Ga3As2Sb [I-4m2, #119] was studied in PET-MAD-S 1.6 (machine-learned potential), where its unit cell volume (12 atoms) equals 297.2 Å³.

Within r2SCAN+D4, HgSCN [C2/m, #12] is found to have a unit cell volume of 340.6 Å³ and a number of atoms in the cell of 16.

Within DFT (PBE), Zr2CH [P3m1, #156] is found to have a unit cell volume (Z = 1) of 53.08 Å³.

Within PET-MAD-S 1.6+D3(BJ) (machine-learned potential), FrRbAg2Te2 [P-3m1, #164] is found to have a unit cell volume of 215.5 Å³ and a number of atoms in the cell of 6.

Within PET-OMat-S+D3(BJ) (machine-learned potential), ordered In0.125Ga0.875As [R3m, #160] is found to have a unit cell volume (hexagonal axes) of 1135 Å³ and a number of atoms in the cell of 48.

In2Al2PSb3 [Pmm2, #25] was studied in HSE06 hybrid DFT, where its unit cell volume equals 235.9 Å³ and its number of formula units Z equals 1.

lanthanum oxyselenide [P-3m1, #164] was studied in SevenNet-0+D3(BJ) (machine-learned potential), where its unit cell volume equals 101.7 Å³ and its number of formula units Z equals 1.

In11(CN2)3N9 [P31m, #157] was studied in r2SCAN meta-GGA, where its unit cell volume (Z = 1) equals 460.2 Å³.